Computed values

Crystal; Symmetry; Method; Result
Sr2AuP; P2_1/m; r2SCAN meta-GGA; cell volume (Z = 2) 228.9 Å³
CrFe3Sb4; P-3m1; DFT (PBEsol); "cell volume 137.8 Å³; number of formula units Z 1; volume per atom 17.22 Å³"